DFT results

When Be₄H₇Cl (Pmn2₁, #31) is calculated with r2SCAN meta-GGA, the zz component of the Cl electric-field-gradient tensor in its principal axis system is -10.4 ×10²¹ V/m², the electric field gradient asymmetry η at the chlorine nucleus is 0.48, the Cl quadrupolar coupling magnitude is 20.6 MHz and the Cl NQR frequency ν_NQR (highest line) is 10.7 MHz.
When Li₂PbGeTe₄ (Cm, #8) is calculated with r2SCAN+rVV10, the first-neighbor distance r(Ge–Te) is 2.58 angstrom, the first-neighbor distance r(Li–Te) is 2.76 angstrom and the first-neighbor distance r(Pb–Te) is 3.12 angstrom.
We ran r2SCAN meta-GGA on VPt2 on AlN(10-10) and found that its interfacial energy γ is 2.45 J/m^2.
We ran r2SCAN with HSE06 band edges on O on the F site (OF) in SrZnPF (P4/nmm, #129) (in the growth limit that most favours this defect) and found that its formation energy at the VBM for charge state 0 is 1.58 eV and its formation energy at the VBM for charge state -1 is 1.63 eV.
We ran r2SCAN+rVV10 on KLiI2Br6 (P1) and found that its density of states at the Fermi energy is 0.10 per eV per atom.
When Zr₂Co (I4/mcm, #140) is calculated with r2SCAN meta-GGA, the zz component of the Zr electric-field-gradient tensor in its principal axis system is 9.08 ×10²¹ V/m², the electric field gradient asymmetry η at the zirconium nucleus is 0.77, the Zr quadrupolar coupling magnitude is 38.7 MHz, the Zr NQR frequency ν_NQR (highest line) is 10.6 MHz, the zz component of the Co electric-field-gradient tensor in its principal axis system is -2.29 ×10²¹ V/m² and the electric field gradient asymmetry η at the cobalt nucleus is 0.13.
When Fe₂PtGa₃ (P4/mmm, #123) is calculated with PBEsol+DMFT, the calculated bandgap is 0.00 eV.
We ran r2SCAN+rVV10 on Sr₅Si₂I₂ (Cmce, #64) and found that its Bader partial charge averaged over Sr sites is 1.33 e, its Bader partial charge averaged over Si sites is -2.39 e and its Bader partial charge averaged over I sites is -0.93 e.
We ran WC on VFe₅Cu₂ (I4/mmm, #139) (remark: doubtful) and found that its magnetization M is 1.35 μ_B/atom.
When TaNb₃Ti₂C₃ (P3m1, #156) is calculated with DFT (PBEsol), the mean atomic volume is 13.4 A^3/atom.
We ran HSE06 hybrid DFT on a neutral P-on-Al antisite (PAl) (next to 4 P) in GaAl₅P₃Sb₃ (Pmm2, #25) (24-atom supercell) and found that its calculated largest gap near EF is 0.306 eV and its calculated HOMO-LUMO gap is 0.306 eV.
When La₄Ga₃ (R-3, #148) is calculated with r2SCAN meta-GGA, the Fermi-level DOS projected onto La 5d orbitals (per eV per La atom) is 0.92, the Fermi-level DOS projected onto La 4f orbitals (per eV per La atom) is 0.14, the Fermi-level DOS projected onto Ga 4s orbitals (per eV per Ga atom) is 0.031 and the Fermi-level DOS projected onto Ga 4p orbitals (per eV per Ga atom) is 0.72.
We ran r2SCAN meta-GGA on a (11-20)-oriented surface of SrCuSb (P6₃/mmc, #194) (d_slab = 8.9 Å) and found that its surface ionization energy is 3.71 eV.
When ZrCoZn (Cmcm, #63) is calculated with r2SCAN meta-GGA, the density is 7.85 g/cm³, the ΔE vs. competing phases is 15 meV per atom, the E_coh is 4.26 eV per atom and the DOS at EF is 0.53 per eV per atom.
We ran PET-OMAD-S (machine-learned potential) on CaSnN₂ (R-3m, #166) and found that its lowest q = 0 optical phonon frequency ν_opt (minus sign if imaginary) is 151.5 cm^-1.
When electron carriers in C₈H₈CaO₈ (P-1, #2) is calculated with HSE06 + SOC, the peak relaxation-time-normalized power factor at 300 K is 4.7 ×10¹⁰ W/(m K² s), the peak relaxation-time-normalized power factor at 600 K is 10 ×10¹⁰ W/(m K² s) and the peak relaxation-time-normalized power factor at 900 K is 14 ×10¹⁰ W/(m K² s).